First-principles data

[DFT-PBEsol] V2TaSn in Cmcm: unit cell volume (16 atoms) = 254.2 Å³
[DFT-PBEsol] Zn2GeO4 in I-42d: cell volume V (Z = 4) = 336.6 Å³
[DFT (r2SCAN)] Co8Ni in I4/mmm: conventional cell volume (Z = 2) = 194.8 Å³, volume per atom = 10.82 Å³
[DFT (r2SCAN)] B2NAs in P3m1: cell volume = 39.14 Å³, number of atoms in the cell = 4
[DFT-PBEsol] Re3Fe2Co3 in Pm: cell volume V = 96.18 Å³, number of formula units Z = 1
[PET-OMat-S (machine-learned potential)] In3GaSb3N in Pm: unit cell volume (8 atoms) = 229.5 Å³
[PET-MAD-S 1.6 (machine-learned potential)] CdZn4S5 in R3m: unit cell volume (hexagonal axes, 30 atoms) = 619.8 Å³
[DFT (r2SCAN)] C15 LaNi2: conventional cell volume (Z = 8) = 390.7 Å³
[DFT-PBEsol] Pb8Se3STe4 in I4/mmm: unit cell volume = 983.4 Å³, number of atoms in the cell = 32
[DFT (r2SCAN)] Ti4Sb2AsP in P-3m1: cell volume V = 148.6 Å³, number of formula units Z = 1
[WC] ScInGa2O6 in R3: volume of the conventional unit cell (hexagonal axes, Z = 3) = 330.3 Å³
[DFT (r2SCAN)] ScGaTi2TaSbO12 in Cm: volume of the conventional unit cell = 396.4 Å³, number of atoms in the cell = 36
[PBE+D3(BJ)] MgSn3Zn2O6 in Pm: unit cell volume (12 atoms) = 187.9 Å³
[DFT-PBE] ZrZn2Ge in P4/mmm: conventional cell volume (4 atoms) = 67.37 Å³
[hybrid DFT (HSE06)] GdAu3O6 in Pmmn: cell volume = 289.6 Å³, number of formula units Z = 2
[DFT (r2SCAN)] SnGeTe2 in R3m: conventional cell volume (hexagonal axes) = 393.4 Å³, number of formula units Z = 3
[optB88-vdW] Ti7SiC8 in P3m1: cell volume V = 190.9 Å³, number of formula units Z = 1
[DFT (r2SCAN)] ScHf5Ru4 in P4/mmm: unit cell volume = 181.1 Å³, number of atoms in the cell = 10
[DFT-PBEsol] Mg4Zn3NiO8 in P3m1: unit-cell volume = 188.1 Å³, number of formula units Z = 1
[DFT-PBEsol] LaPt3B in Pm-3m: unit cell volume (Z = 1) = 83.42 Å³
[hybrid DFT (HSE06)] PdPt2As2 in R-3m: unit cell volume (hexagonal axes, 15 atoms) = 258.7 Å³
[DFT (r2SCAN)] TaWMoAl in F-43m: conventional cell volume = 256.2 Å³, number of formula units Z = 4
[r²SCAN+rVV10] V9Cu in Cmmm: conventional cell volume = 259.2 Å³, number of formula units Z = 2
[PET-MAD-S 1.6 (machine-learned potential)] InGa3P3Sb in P3m1: volume of the unit cell = 189.3 Å³, number of formula units Z = 1, volume per atom = 23.67 Å³